Simulation summary

| formula | symmetry | theory | remark | formation energy [eV per atom] |
|---|---|---|---|---|
| hexagonal SrAuGe | P63/mmc, No. 194 | DFT-r2SCAN | - | -0.74 |
| Mn2V2Cr3Ru | Pmmm | AM05 | doubtful: it includes the strain energy of another functional's geometry | -0.06 |